Simulation summary

Compound, Space group, System, Theory, Surface ionization potential (IP) [eV]
F3 K2 O2 V1 (101), No. 62, "outermost layer 2 O, subsurface K, from the bulk band edges", r2SCAN, 6.51